Simulation summary

Ba2BiTaO6 in R-3, at 15 GPa
functional: DFT (PBEsol)
static permittivity: 42.0